Calculated properties

## Y3AcCs4Te8 (C2/m)
PBEsol results
volume: 39.4 Å³ per atom

## Ag2YGeSe4 (Cm)
r²SCAN results
wavelength (dip in reflectance): 730 nm
reflectance (dip in reflectance): 20 %

## (100) Al3FeCu12S16 surface (I-43m)
r²SCAN results
work function: 5.72 eV

## ZnRu5Hf2B2 (P4/mbm)
r²SCAN results
field gradient Vzz (Hf): -9.09 ×10²¹ V/m²
field gradient's asymmetry (Hf): 0.68
quadrupole coupling size (Hf): 741 MHz
highest NQR line (Hf): 151 MHz
field gradient Vzz (Zn): 1.09 ×10²¹ V/m²
field gradient's asymmetry (Zn): 0.00